Calculated properties

At the r²SCAN+U+rVV10 level, Cu8MnV7O32 [Cm] shows an E_f of -1.4 eV/atom.

At the r²SCAN+U level, CeVSbO6 [No. 163] shows an E_f of -2.6 eV/atom.

According to DFT (r2SCAN), YAgCr2O8 [I-4] has an E_f of -2.1 eV/atom.

At the r²SCAN+rVV10 level, Ni5PTe2 [I4/mmm] shows an E_f of -0.3 eV/atom.

At the DFT (r2SCAN) level, the sodium bismuth osmium oxide NaBi2OsO6 [No. 146] shows an E_f of -1.3 eV/atom.

At the r²SCAN+rVV10 level, SmAg3Te3 [R-3] shows an E_f of -0.7 eV/atom.

According to DFT (LDA), ordered Ba0.5Sr0.5IrGe3 [No. 38] has an E_f of -0.6 eV/atom.

At the PET-OMAD-S (machine-learned potential) level, TlTeS [No. 14] shows an E_f of -0.1 eV/atom.

At the DFT (PBEsol) level, Si2Se3O [No. 5] shows an E_f of -0.9 eV/atom.

At the DFT (r2SCAN) level, Ti4HfRu [P4/mmm] shows an E_f of -0.2 eV/atom.

According to DFT (r2SCAN), intermetallic SrCu2Zn9 [No. 141] has an E_f of -0.2 eV/atom.

According to DFT (r2SCAN), the lanthanum magnesium hafnium oxide La8MgHf4O20 [No. 6] has an E_f of -3.6 eV/atom.